Computed values

r2SCAN meta-GGA gives La2TiIr4Ga3 in P-4m2, #115 a G of 38.4 GPa, a Young modulus of 106 GPa, a Poisson ratio of 0.38, a theoretical density of 11.3 g cm⁻³, an inverse volume compressibility of 141 GPa and a universal anisotropic index of 0.33.

DD-PBE0 gives Mg2NaAlTe4 in I-42m, #121 (on the lattice of Mg2AgAlTe4) a computed energy band gap of 3.71 eV.

HSE06 hybrid DFT gives the (112) surface of SrCaZn2F8 in I-4 (ending in F over F and F, from the bulk band edges) an E_vac − E_CBM of 2.63 eV.

r2SCAN with HSE06 band edges gives S-site F in BaPd2S4 in P2_1/m, #11 (site 2e at 0.8 0.25 0.51) an emission FWHM at room temperature for hole capture in charge state -1 of 0.32 eV.

DFT (PBEsol) gives Cu3Ni3Cd2 in Pmmm, #47 (on the lattice of Pt3Ni3Cd2) a density of states within about 0.2 eV of the Fermi energy of 0.648 states/eV per atom, a VRH shear modulus G of 39.53 GPa, an isotropic Young's modulus in the Voigt–Reuss–Hill (VRH) scheme of 102.8 GPa, a Voigt-Reuss-Hill Poisson ratio ν_VRH of 0.300, a longitudinal wave velocity of the polycrystalline aggregate of 3.997 km s⁻¹ and an isotropic aggregate VS of 2.137 km s⁻¹.

r2SCAN+rVV10 gives C8H24Cl2N4 in P2_1/c, #14 an E above hull of 87 meV per atom, a cohesive energy of the solid of 3.97 eV per atom and a theoretical density of 1.27 g cm⁻³.

r2SCAN+U shifted to the HSE06 gap predicts that BaLa4Cr4TiO15 in C2/c, #15 has a refractive index at 589 nm for light polarized at 17° to a of 2.27, a principal index of refraction at λ = 589 nm with vibration direction 51° from c of 2.30 and an index of refraction along b at a wavelength of 589 nm of 2.31.

r2SCAN+U predicts that Tl2HgUCl6 in P1, #1 has a mh* at 22° from [11−1] of 10 m_0, a mh* at 15° from [1−1−1] of 19 m_0 and a mh* at 8° from [101] of 26 m_0.

HSE06 with spin–orbit coupling gives valence-band holes in magnesium hexafluorostannate in R-3, #148 (remark: The holes are so heavy that they may hop rather than move in bands, which the calculation assumes) a maximum power factor divided by relaxation time at room temperature of 18 ×10¹⁰ W/(m K² s), a maximum power factor divided by relaxation time at 600 K of 19 ×10¹⁰ W/(m K² s) and a maximum power factor divided by relaxation time at 900 K of 17 ×10¹⁰ W/(m K² s).

r2SCAN meta-GGA gives 99Ru Mössbauer spectroscopy of ThRu2Si2 in I4/mmm, #139 a Ru isomer shift relative to Ru metal of -0.27 mm/s, a signed quadrupole coupling constant (QCC) of Ru of 0.19 mm/s, a ruthenium electric field gradient (Vzz) of 2.45 ×10²¹ V/m² and an asymmetry parameter η of the Ru EFG tensor of 0.00.

HSE06 hybrid DFT gives LiCrF4 in I4_1md, #109 a computed minimum direct band gap of 5.29 eV.

r2SCAN with spin–orbit coupling predicts that Al2CTe in I-42d, #122 (remark: The undoped crystal's own electrons and holes change the coefficient by 10 μV/K or more up to 10¹⁸ per cm³ at 900 K, and the second set's often at heavier doping and lower temperature too. Those values hang on the gap, and on giving electrons and holes the same relaxation time. r2SCAN usually makes a gap too narrow. HSE06 gives these bands a gap of 1.26 eV) has a ratio of a-axis electrical conductivity to relaxation time at 600 K without doping of 0.00047 ×10¹⁸ per Ω m s, a ratio of a-axis electrical conductivity to relaxation time at 900 K without doping of 0.022 ×10¹⁸ per Ω m s, a σcc/τ at zero doping and T = 600 K of 0.00029 ×10¹⁸ per Ω m s and a σcc/τ at zero doping and T = 900 K of 0.014 ×10¹⁸ per Ω m s.